Q: What does r2SCAN meta-GGA give for B2 NiSi?
A: The shortest Ni–Si bond length is 2.42 Å.

Task: estimate the r2SCAN shifted to the HSE06 gap + spin-orbit coupling result for W3Se4S2 in P-6m2.
Answer: static index of refraction (electronic only) 3.37, ε∞ 11.4, 589 nm refractive index 4.06, long-wavelength birefringence 0.730, 589 nm birefringence 1.347 and lowest photon energy with direct absorption coefficient α_dir ≥ 1 μm⁻¹ 1.68 eV